First-principles data

Pt$_2$SnO$_6$ (P2/m, no. 10); HSE06; calculated minimum direct energy gap 3.35 eV; density 6.50 g/cm³; energy relative to the most stable decomposition products 48 meV/atom
TaNbFe (I4mm, no. 107); r2SCAN + SOC; spin contribution to the magnetization 0.19 T
Y$_2$AuSe (Cmcm, no. 63); r2SCAN; unscreened plasma energy of the conduction electrons 3.33 eV; minimum unscreened plasma energy over polarizations 1.84 eV; ħω of the lowest plasmon 14.25 eV; −Re(ε)/Im(ε) at a wavelength of 633 nm 0.37; absorptance averaged over the solar spectrum in the opaque limit 48 %; luminous transmittance of a 10 nm thick film 51 %
CuNbO$_3$ (C2/m, no. 12), Ru$_{\mathrm{Cu}}$; the study of a defect (r2SCAN, along one configuration coordinate); full width at half-maximum (FWHM) of the defect-related PL band at room temperature 0.37 eV; Huang-Rhys factor of the defect 5.2
Ca$_2$Zr$_2$BiSb (P4mm, no. 99); r2SCAN+rVV10; average interband ε₂ between 800 and 2500 nm 10
amorphous Zr72Ti18N10; r2SCAN (remark: a learned potential made the glass; some cells are partly ordered); c$_v$ (harmonic, 500 K) 0.320 J/g·K; c$_v$ (harmonic, 600 K) 0.322 J/g·K
orthorhombic dinickel silicide; r2SCAN with the coupling to phonons; Sommerfeld constant from r2SCAN with any spin-orbit coupling correction included 4.94 mJ/(mol K²)
LaCo$_3$Ga$_2$ (P6/mmm, no. 191); r2SCAN; DOS at E$_F$ 0.71 per eV per atom
C6H6AgN3O4 (#14); r2SCAN+rVV10; C–H nearest-neighbor distance 1.08 Å; O–H nearest-neighbor distance 1.10 Å; C–O nearest-neighbor distance 1.23 Å; C–N nearest-neighbor distance 1.32 Å; Ag–N nearest-neighbor distance 2.17 Å
Y-247 (Ba$_4$Y$_2$Cu$_7$O$_{14}$); r2SCAN; magnetic moment 0.00 μB/atom
Ba2YNbO6 (I4/m), at 300 K; r2SCAN; median phonon mean free path for heat conduction 1.6 nm; median heat-carrier speed 2.4 km s⁻¹; median τ of heat-carrying phonons 0.66 ps
Sc4SnBiTe2 (P2/m); r2SCAN+rVV10; plasma energy 3.38 eV; rms Fermi velocity ⟨v_F²⟩^(1/2) 6.04 ×10⁵ m/s; electrical resistivity times electron MFP 26.2 ×10⁻¹⁶ Ω m²; minimum plasma frequency 3.35 eV; maximum Drude plasma frequency 3.43 eV; resistivity–mean free path product along the best axis 25.6 ×10⁻¹⁶ Ω m²
Sr2NiAs2 (C2/m); r2SCAN; mean atoms-in-molecules (AIM) basin volume for Sr 19.8 Å³; mean atoms-in-molecules (AIM) basin volume for Ni 18.6 Å³; mean atoms-in-molecules (AIM) basin volume for As 32.0 Å³
Ca$_5$Si$_2$N$_6$ (C2/m, no. 12), at T = 300 K; r2SCAN; third- to second-order force ratio F$_3$/F$_2$ in percent at classical thermal displacements 15; four-phonon share of heat-carrying phonon scattering in per cent 10; percentage of lattice thermal conductivity from wave-like tunnelling 32
NbGeAs (P4/nmm); PBEsol; area-averaged γ of the equilibrium crystal shape (ECS) 1.41 J m-2; area fraction of the dominant facet family in the Wulff shape 43 %; flatness of the Wulff construction 1.189; elongation of the equilibrium crystal shape 1; sphericity of the equilibrium crystal shape 0.93; E$_f$ of a 5 nm nanoparticle -0.343 eV per atom
ZrRhCu2 (I4/mmm); r2SCAN; 4d-projected electron count per Zr site in the occupied bands 3.1; occupied Zr 4d band centre relative to E$_F$ -3.31 eV; 4d-projected electron count per Rh site in the occupied bands 8.4; occupied Rh 4d band centre relative to E$_F$ -3.07 eV; 3d-projected electron count per Cu site in the occupied bands 9.7; occupied Cu 3d band centre relative to E$_F$ -3.36 eV
NpCo$_2$B$_6$ (Immm, no. 71), 237Np Mössbauer spectroscopy; r2SCAN; isomeric shift of Np referred to NpAl$_2$ 6 mm/s
KAcS$_2$ (P4/mmm, no. 123); r2SCAN+rVV10; magnetic moment 0.00 μB/atom
Zn2TeS (P-4m2); r2SCAN shifted to the HSE06 gap; refractive index in the long-wavelength limit 2.54; electronic part of the relative permittivity (ε$_{el}$) 6.44; RI at 589 nm 2.76; double refraction at long wavelengths 0.019; optical anisotropy Δn (589 nm) 0.050; energy at which direct absorption first reaches 1 per micrometre 2.02 eV
ammonium dithiocarbamate (Cc, no. 9); r2SCAN+rVV10; average QTAIM charge of C 0.15 e; average QTAIM charge of H 0.47 e; average QTAIM charge of N -1.23 e; average QTAIM charge of S -0.26 e
CaMgPt$_2$P$_2$ (Pmc2$_1$, no. 26); r2SCAN; reflectance (λ = 450 nm) 43 %; reflectance (λ = 550 nm) 44 %; reflectance (λ = 633 nm) 44 %; reflectance (λ = 650 nm) 45 %
Na$_2$Yb$_2$B$_2$TeO$_{10}$ (P2$_1$/c, no. 14); r2SCAN; second-order elastic constant C$_{11}$ 180 GPa; second-order elastic constant C$_{12}$ 86.2 GPa; second-order elastic constant C$_{13}$ 63.8 GPa; second-order elastic constant C$_{22}$ 193 GPa; second-order elastic constant C$_{23}$ 65.8 GPa; second-order elastic constant C$_{33}$ 205 GPa
MgRuIrO$_6$ (P$\bar{3}$1c, no. 163), at T = 600 K; r2SCAN; frequency ω at which the normalized cumulative κ$_L$ of 100 nm grains reaches 50% 96 cm^-1; frequency ω at which the normalized cumulative κ$_L$ of 100 nm grains reaches 90% 242 cm^-1
ZnAu$_2$F$_8$ (P2$_1$/c, no. 14), (001) surface, terminated by F over F and Au; r2SCAN; Δz of surface F (positive away from the slab center) 0.20 Å
NiV$_2$S$_4$ (C2/m, no. 12); r2SCAN; density 4.26 g/cm³; energy relative to the most stable decomposition products 10 meV/atom; E$_{coh}$ 4.71 eV per atom; DOS at the Fermi level 0.22 per eV per atom
ZnInON (Pmc2$_1$, no. 26), at T = 600 K; r2SCAN; frequency ω at which the normalized cumulative κ$_L$ of 100 nm grains reaches 50% 84 cm^-1; frequency ω at which the normalized cumulative κ$_L$ of 100 nm grains reaches 90% 172 cm^-1
Ge$_5$SeS$_4$ (C2/m, no. 12), hole-type charge carriers; r2SCAN + SOC (remark: The undoped crystal's own electrons and holes change the coefficient by 10 μV/K or more up to 10¹⁸ per cm³ at 300 K, up to 10¹⁹ at 600 K and up to 10¹⁹ at 900 K, and the second set's often at heavier doping and lower temperature too. Those values hang on the gap, and on giving electrons and holes the same relaxation time. r2SCAN usually makes a gap too narrow. HSE06 gives these bands a gap of 0.14 eV); absolute Seebeck coefficient S(T = 300 K) at doping level N = 1e+18 cm⁻³ 86 μV K⁻¹; absolute Seebeck coefficient S(T = 300 K) at doping level N = 1e+19 cm⁻³ 86 μV K⁻¹; absolute Seebeck coefficient S(T = 300 K) at doping level N = 1e+20 cm⁻³ 37 μV K⁻¹
Sr$_2$InGaO$_5$ (Cmc2$_1$, no. 36), at T = 300 K; r2SCAN; a-axis phonon thermal conductivity κ$_{ph}$ 7.6 W/mK; κ$_{ph}$ ∥ b 3.6 W/mK; lattice thermal conductivity along the c axis 3.3 W/mK
cubic ZnAl$_2$O$_4$ (110) on a cubic CoAl$_2$O$_4$ (110) substrate; r2SCAN+rVV10; work of interfacial separation 4.88 J m-2; shortest nearest-neighbour distance across the interface 1.91 Å; interface dipole 0.0451 eV
InSnS2Br (P21/m); r2SCAN+rVV10; Br-site V$_{zz}$ 34.1 ×10²¹ V/m²; asymmetry parameter of the electric field gradient at Br 0.07; modulus of the bromine nuclear quadrupole coupling e²Qq/h 255 MHz; highest nuclear quadrupole resonance frequency of bromine 127 MHz
zinc oxide (P6$_3$mc, no. 186); r2SCAN + SOC (remark: The undoped crystal's own electrons and holes change the coefficient by 10 μV/K or more up to 10¹⁸ per cm³ at 900 K, and the second set's often at heavier doping and lower temperature too. Those values hang on the gap, and on giving electrons and holes the same relaxation time. r2SCAN usually makes a gap too narrow); ratio of electrical conductivity to relaxation time at 600 K without doping 0.00011 ×10¹⁸ per Ω m s; ratio of electrical conductivity to relaxation time at 900 K without doping 0.0081 ×10¹⁸ per Ω m s
C$_{14}$H$_9$IN$_4$O$_2$ (P2$_1$, no. 4); r2SCAN+rVV10; average QTAIM charge of C 0.09 e; average QTAIM charge of H 0.09 e; average QTAIM charge of O -0.48 e; average QTAIM charge of N -0.31 e; average QTAIM charge of I 0.13 e